According to rev-vdW-DF2, SbB2N3 (P-3m1) has a cell volume V of 147.0 Å³ and a number of atoms in the cell of 12.
According to DFT-r2SCAN, Fe3Rh12Ga (P4/mmm) has a cell volume V (16 atoms) of 216.5 Å³.